Calculated properties

With r²SCAN, we obtain for TiTe (P-6m2) a unit cell volume of 42.55 Å³, a number of formula units Z of 1 and a volume per atom of 21.27 Å³.
Calculations on AgBaBr2I (C2/m) with PET-OMat-S (machine-learned potential) yield a cell volume V (20 atoms) of 759.5 Å³.
Calculations on MoOTa (P2_1) with r²SCAN yield a volume of the unit cell of 1034 Å³ and a number of atoms in the cell of 72.
With GGA-PBEsol, we obtain for Tl2SnGeCl6 (P4/mmm) a unit cell volume of 298.6 Å³ and a number of atoms in the cell of 10.
Calculations on SiSnTe2 (Cm) with r²SCAN yield a conventional cell volume (8 atoms) of 234.2 Å³.
With rVV10, we obtain for AgF12Sb2 (P-1) a volume of the conventional unit cell (15 atoms) of 217.2 Å³.
With HSE, we obtain for MnS (Cmc21) a cell volume (Z = 4) of 178.0 Å³.
Calculations on monteponite (CdO) with SCAN yield a cell volume (8 atoms) of 103.7 Å³.
Calculations on BeRuSi (Fdd2) with r²SCAN yield a unit cell volume of 267.1 Å³ and a number of atoms in the cell of 24.
With r²SCAN, we obtain for Ag5Au2 (C2/m) a volume of the conventional unit cell (Z = 2) of 242.7 Å³.
Calculations on AlCuPt2 (Pmmm) with GGA-PBEsol yield a cell volume (4 atoms) of 54.43 Å³.
With GGA-PBE, we obtain for Au2Na (Fd-3m) a volume of the conventional unit cell (Z = 8) of 499.9 Å³.
With r²SCAN, we obtain for MoMn2B4 (Immm) a volume of the conventional unit cell (Z = 2) of 119.6 Å³.
Calculations on Ca2NiAuIn4 (Amm2) with r²SCAN yield a unit cell volume (Z = 2) of 360.8 Å³.
Calculations on GaHf2 (I4/mcm) with r2SCAN+rVV10+SOC yield a unit cell volume (Z = 4) of 232.0 Å³ and a volume per atom of 19.34 Å³.
Calculations on AgHO7P2Zn (P-1) with GGA-PBE yield a unit cell volume (Z = 2) of 283.4 Å³.